DFT results

When tetragonal EuBiV2O8 (space group I-4m2, No. 119) is calculated with r²SCAN, the sizes of spin moments (with spin-orbit coupling, Eu) is 5.91 μB.
When tetragonal Ca2CuFeO3S (space group P4/nmm, No. 129) is calculated with HSE06 fit to orders, Monte Carlo (remark: classical, and 474 K with the quantum factor), the Néel temperature by the fit to orders in HSE06 is 338 K.
When Ti4NbCN4 (space group I4/mmm) is calculated with r²SCAN, the energy above competing phases is 39 meV/atom and the states at Fermi level is 0.42 per eV per atom.
When LiZn2GaS4 (space group I-42m) is calculated with HSE06, the calculated band gap is 3.74 eV.
When hexagonal Hf3NiCu2Zn3 (space group P-62m, No. 189) is calculated with r²SCAN, the colour CIELAB (L*) is 81, the colour CIELAB (a*) is -4, the colour CIELAB (b*) is 1 and the colour CIELAB (C*) is 4.
When Mo(100)/ZrS3 monolayer is calculated with r2SCAN+rVV10 with HSE06 band edges (remark: the sheet didn't stay whole; this method failed a lab check: a barrier's change between two contacts, against spectra), the electron barrier is 0.115 eV and the hole barrier is 1.908 eV.
When orthorhombic LiMnIn2Br5 (space group Cmc21, No. 36) is calculated with r2SCAN+U+rVV10, the magnetic moment is 0.00 μB/atom.
We ran r²SCAN on Y4RuBi (space group C2/c) and found that its electrons per atom (filled shells, Bi 6p) is 3.8 and its band centre from the Fermi level (filled shells, Bi 6p) is -2.95 eV.
When monoclinic Ta2Nb4C3S3 (space group C2/c, No. 15) is calculated with r²SCAN, the calculated band gap with spin-orbit coupling is 0.00 eV.
When orthorhombic Tl3CoBr6 (space group Cmc21, No. 36) is calculated with r2SCAN+U+rVV10, the sizes of spin moments (with spin-orbit coupling, Co) is 2.57 μB and the net spin moment (with spin-orbit coupling) is 2.32 μB per formula unit.
We ran r²SCAN on tetragonal Ca3SnS4 (space group P4/mmm, No. 123) (remark: has imaginary modes; without LO-TO splitting) and found that its highest zone-center phonon is 273 cm-1.
We ran r²SCAN on tetragonal Nb6FePd (space group I4/mmm, No. 139) and found that its volume is 16.9 Å³/atom.
When Nb3Cl8 (space group P-3m1) is calculated with r2SCAN+rVV10, the energy above hull is 0.0 meV/atom, the cohesive energy is 4.46 eV/atom and the density is 3.87 g/cm³. In the lab, it shows a density of 3.87 g/cm³ (hexagonal, X-ray density).
When the (10-1) face of monoclinic Ca2CrHfO6 (space group P21/c, No. 14) (terminated by O over O and O, from the bulk band edges) is calculated with r2SCAN+U, the surface ionization energy is 5.59 eV.
When monoclinic RbLiYCl5 (space group C2/c, No. 15) is calculated with HSE06, the calculated least direct gap is 6.24 eV and the calculated band gap with spin-orbit coupling is 6.23 eV.
When trigonal Mg2Pt3Al (space group P-3m1, No. 164) is calculated with r²SCAN, the field gradient Vzz (Mg) is -0.09 ×10²¹ V/m², the field gradient's asymmetry (Mg) is 0.00, the quadrupole coupling size (Mg) is 0.414 MHz, the highest NQR line (Mg) is 0.124 MHz, the field gradient Vzz (Al) is 0.21 ×10²¹ V/m² and the field gradient's asymmetry (Al) is 0.00.